DFT results

| crystal | symmetry | functional | result |
|---|---|---|---|
| Y<sub>3</sub>Rh<sub>4</sub>Si<sub>4</sub> | Immm | r2SCAN | volume of the unit cell (Z = 2) 394.5 Å³; volume per atom 17.93 Å³ |
| In<sub>3</sub>GaS<sub>4</sub> | Cmmm | PBEsol | volume of the unit cell 337.4 Å³; number of formula units Z 2 |
| Cd<sub>3</sub>SeTe<sub>2</sub> | Imm2 | bond-order (force field) | volume of the unit cell 380.6 Å³; number of formula units Z 2; volume per atom 31.72 Å³ |
| K<sub>4</sub>TiOS<sub>3</sub> | R3m | HSE06 | volume of the unit cell (hexagonal axes) 829.4 Å³; number of formula units Z 3 |